r²SCAN+rVV10 run on Si0.67Al0.33O0.937N0.599 glass (remark: a learned potential made the glass) finished: harmonic heat capacity (100 K) = 0.209 J/(g K), harmonic heat capacity (150 K) = 0.368 J/(g K), harmonic heat capacity (200 K) = 0.510 J/(g K), harmonic heat capacity (250 K) = 0.630 J/(g K), harmonic heat capacity (300 K) = 0.731 J/(g K), harmonic heat capacity (400 K) = 0.880 J/(g K)